DFT results

| Crystal | Symmetry | Case | Theory | Remark | Substitution energy E_sub [eV] |
|---|---|---|---|---|---|
| tetragonal intermetallic Rh2Pt9Au | P4/mmm, #123 | cobalt atom occupying a rhodium lattice site (Co(Rh)), 1 in 4 | PBEsol | - | -0.16 |
| tetragonal lanthanum gold germanide (La2AuGe) | P4/mmm, #123 | indium atom occupying a gold lattice site (In(Au)), 1 in 8 | HSE06 | doubtful: it relaxed to a cell whose proportions differ from the given one's by over 8% | 0.59 |
| CdHg2STe2 | Cm | Li substituting for Cd, 1 in 6 | r2SCAN | - | -0.33 |
| rhombohedral potassium barium tin iodide (K2BaSnI6) | R3, #146 | calcium atom occupying a potassium lattice site (Ca(K)) (site 1 of 2), 1 in 6 | PBEsol | - | 0.43 |
| tetragonal intermetallic Sr2Pt4CuAl3 | P-4m2, #115 | zinc atom occupying an aluminum lattice site (Zn(Al)) (4-fold site), 1 in 12 | PET-OMAD-S (machine-learned potential) | - | 0.61 |
| monoclinic magnesium zirconium oxide (Mg2Zr3O8) | C2/m, #12 | vanadium atom occupying a zirconium lattice site (site 2 of 2), 1 in 6 | vdW-DF2 | doubtful: it includes the strain energy of another functional's geometry | 3.49 |
| orthorhombic AgCNS | Pnnm, #58 | tin atom occupying a sulfur lattice site (Sn(S)), 1 in 8 | MACE-MPA-0 (machine-learned potential) | - | 1.24 |
| tetragonal ordered In0.8Al0.2P0.6Sb0.4 | I-4m2, #119 | gallium atom occupying an indium lattice site (Ga(In)) (next to 4 P), 1 in 12 | r2SCAN | - | -0.02 |